DFT results

Bi3SbO7 (space group P-1) was studied in r2SCAN, where its mass density equals 8.65 g/cc, its formation energy ΔEcp relative to the most competing phases equals -13 meV per atom and its cohesive energy equals 4.09 eV/atom.
Ra2Pd2Ag (space group Immm) was studied in PBE, where its mass density equals 8.82 g/cc, its cohesive energy equals 2.91 eV/atom and its DOS at the Fermi level equals 0.39 per eV per atom.
Within r2SCAN, TaOs (space group P4/mmm) is found to have a mass density of 19.27 g/cc, a cohesive energy of 8.34 eV/atom and a DOS at the Fermi level of 0.80 per eV per atom.
Ti3W2O11Cl2 (space group P-1) was studied in r²SCAN+rVV10, where its mass density equals 4.89 g/cc, its formation energy ΔEcp relative to the most competing phases equals 38 meV per atom and its cohesive energy equals 6.31 eV/atom.
Mg5Pb (space group R-3m) was studied in r2SCAN, where its mass density equals 3.73 g/cc, its formation energy ΔEcp relative to the most competing phases equals 72 meV per atom, its cohesive energy equals 1.91 eV/atom and its DOS at the Fermi level equals 0.36 per eV per atom.
Within PBEsol, Cu (space group Fm-3m) (+0.8% (001) biaxial strain) is found to have a mass density of 9.302 g/cc, a mean nearest-neighbour distance of 2.514 angstrom, a min. Cu–1NN distance of 2.514 angstrom, a longest Cu–X distance (X = first-shell neighbor) of 2.539 angstrom and a strain perpendicular to the (001) plane of -1.250 %. In the lab, unstrained Cu (fcc, Fm-3m) shows a density of 8.93 g/cm³.
Within r2SCAN, V3Al (space group Fm-3m) is found to have a mass density of 5.25 g/cc, a formation energy ΔEcp relative to the most competing phases of -99 meV per atom and a cohesive energy of 4.68 eV/atom.
Within PBE, orthorhombic perovskite BaCeO3 (space group Pnma) is found to have a mass density of 6.21 g/cc, a formation energy ΔEcp relative to the most competing phases of -39 meV per atom and a cohesive energy of 6.29 eV/atom. Measurements on it find a density of 6.355 g/cm³ (perovskite type, X-ray cell volume).